{"formula": "ZrGe0.35Si0.65O4", "sg": "I4_1/a", "case": "substitutionally disordered alloy", "xc": "hybrid DFT (HSE06)", "calculated E_g (with SOC) [eV]": 5.96}